Calculated properties

r²SCAN predicts that L21 ZrPd₂In has a volume of the unit cell (Z = 4) of 285.2 Å³. LAK predicts that SrPbSn2O6 (space group P4/mmm) has a unit cell volume of 137.9 Å³ and a number of formula units Z of 1.